Computed values

Ru2IrO7 (P21/c) by r2SCAN+rVV10 => volume 10.9 Å³ per atom
Ra2YPtO6 (Fm-3m, No. 225) by r2SCAN => site moments (Pt) 0.32 μB, site moments (O) 0.09 μB
Sr3LaP3 (P213, No. 198) by HSE06 + SOC => undoped Seebeck coefficient (900 K) 561 μV/K
SrLaNi4Si2 (P-6m2, No. 187) by r2SCAN => reflectance (450 nm) 44 %, reflectance (550 nm) 51 %, reflectance (633 nm) 50 %, reflectance (650 nm) 51 %
BaSrMg (F-43m, No. 216), keeping the BaSrIn lattice by rSCAN => density of states within about 0.2 eV of the Fermi level 1.539 states/eV per atom, mean Fermi velocity 2.722 10⁵ m/s
Ni5S8 (F-43m) by r2SCAN => permittivity at 633 nm (ε1) -2.6, permittivity at 633 nm (ε2) 16
hafnon (HfSiO4), (V_Hf–Ti_Hf) defect complex by HSE06 (remark: the host may rearrange around Ti_Hf–v_Hf(+2); the host may rearrange around Ti_Hf–v_Hf(+1)) => transition level above valence band (+2/+1) 0.74 eV, transition level below conduction band (+2/+1) 6.50 eV
Sr2Mn2O4Se (Pnma) by r2SCAN => shear modulus 32.8 GPa, Young's modulus 86.0 GPa, Poisson ratio 0.31, density 4.64 g/cm³, hydrostatic bulk modulus 75.5 GPa, universal anisotropy index 0.61
Pu2H3Cl (P-3m1) by r2SCAN => unscreened plasma energy of free electrons 0.55 eV, least unscreened plasma energy over polarisations 0.05 eV, lowest plasmon 13.74 eV, sunlight absorbed by an opaque piece 69 %, daylight through a 10 nm film 50 %, width of hyperbolic range 0.00 eV
CuAlTe2 (R3m, No. 160), uniaxial strain ∥ [1-100]: +1.5% by PET-OMAD-S (machine-learned potential) => lowest optical phonon at the zone centre (negative if imaginary) 37.00 cm⁻¹
K2CeThSe4 (P2/m, No. 10) by r2SCAN+rVV10 => volume 30.4 Å³ per atom
Ge3Si4C3 (Cm), +1% biaxial strain in the (100) plane by HSE06 => density of states within about 0.2 eV of the Fermi level 0.075 states/eV per atom, energy relative to the unstrained cell 2.022 meV/atom, mean in-plane stress, positive in tension 2.123 GPa
beta-Ga2O3, (Si_Ga–Ge_Ga) defect complex by HSE06 => binding energy (positive if they attract) (Ge_Ga(+1) + Si_Ga(+1) → Ge_Ga–Si_Ga(+2)) -0.36 eV
VO2Cl (Pnma, No. 62) by r2SCAN+rVV10 => net moment 0.00 μB per atom
CsCoRhF6 (Imma) by r2SCAN+U => energy of formation -2.35 eV per atom
TiSi (P4/mmm, No. 123) by rev-vdW-DF2 => volume 14.4 Å³ per atom
Zr3PdPt2Ga2Al (Amm2, No. 38) by r2SCAN => colour CIELAB (L*) 80, colour CIELAB (a*) -2, colour CIELAB (b*) 6, colour CIELAB (C*) 6
Ta4Nb7 (P-1, No. 2) by r2SCAN => nearest neighbours (Nb–Nb) 2.83 Å, nearest neighbours (Ta–Nb) 2.84 Å
SrFeO2I (C2/m, No. 12) by r2SCAN+U => mean electron mass 22.00 electron masses
Ca2YTaO6 (Pc, No. 7) by r2SCAN => cohesive energy with spin-orbit coupling 6.74 eV/atom
HfO2(100) (P42/nmc)/SrSb2O6(10-12) (P-31m) junction by r2SCAN+rVV10 => work of separation 1.99 J/m², shortest distance across 1.95 Å, interface dipole -0.53 eV
a-La-Hf-O-N (cation ratio La:Hf = 54:46, N/(N+O) = 0.15) by r2SCAN+rVV10 (remark: a learned potential made the glass; this method failed its lab check; its conductivities tend to be low) => Allen-Feldman thermal conductivity at 300 K 0.749 W/(m K), thermal diffusivity at 300 K 0.337 mm²/s
Sc2CoNi (Amm2) by r2SCAN => mean Bader charge (Sc) 1.47 e, mean Bader charge (Co) -1.46 e, mean Bader charge (Ni) -1.48 e
kaliochalcite (KCu2H3S2O10) by r2SCAN => net moment 0.00 μB per atom